Computed values

Ba2ScInS5 in Cmc21 was studied in r2SCAN and r2SCAN+rVV10 (remark: signs depend on the cell's orientation), where its r13 (ionic) equals 0.80 pm/V, its r51 (ionic) equals 0.68 pm/V, its r42 (ionic) equals -1.30 pm/V, its r23 (ionic) equals -0.33 pm/V and its r33 (ionic) equals 0.11 pm/V.

AgIn₅Se₄S₄ in P-42m was studied in r2SCAN and r2SCAN+rVV10 (remark: signs depend on the cell's orientation), where its r41 (ionic) equals -1.45 pm/V and its r63 (ionic) equals -1.41 pm/V.